Simulation summary

GaAlSb2 (Pmc21) | SevenNet-l3i5 (machine-learned potential) | unit cell volume: 240.4 Å³ | number of atoms in the cell: 8 | volume per atom: 30.05 Å³
NbScBa2O6 (Amm2, orthorhombic) | DFT (PBEsol) | unit cell volume: 278.0 Å³ | number of formula units Z: 2
ordered Sc0.5In0.5N (P4/mmm, tetragonal) | PET-OMat-S (machine-learned potential) | unit cell volume: 49.31 Å³ | number of atoms in the cell: 4 | volume per atom: 12.33 Å³
AcCl2F (P6_3/mmc, hexagonal) | r²SCAN+rVV10 | unit cell volume: 205.0 Å³ | number of formula units Z: 2
C40 CrSi2 (P6222) | r²SCAN-L | unit cell volume (Z = 3): 105.1 Å³
In2YBN4 (I4/mmm, tetragonal) | DFT (PBEsol) | unit cell volume: 192.3 Å³ | number of atoms in the cell: 16 | volume per atom: 12.02 Å³
W3VCN3 (Amm2, orthorhombic) | MACE-MPA-0 (machine-learned potential) | unit cell volume: 155.8 Å³ | number of atoms in the cell: 16
TiMnN2 (Pna2_1, orthorhombic) | DFT (r2SCAN) | unit cell volume: 195.5 Å³ | number of formula units Z: 4
Bi4Ti5 (I4/m, tetragonal) | r²SCAN+rVV10 | unit cell volume: 422.8 Å³ | number of formula units Z: 2 | volume per atom: 23.49 Å³
ZrHf3N2 (Amm2, orthorhombic) | DFT (PBE) | unit cell volume: 188.6 Å³ | number of formula units Z: 2
ordered Ti2Te2.5S0.5 (C2/m, monoclinic) | DFT (PBEsol) | unit cell volume: 441.8 Å³ | number of atoms in the cell: 20
In4As3Sb (R3m, rhombohedral) | DFT (PBEsol) | unit cell volume (hexagonal axes): 714.1 Å³ | number of formula units Z: 3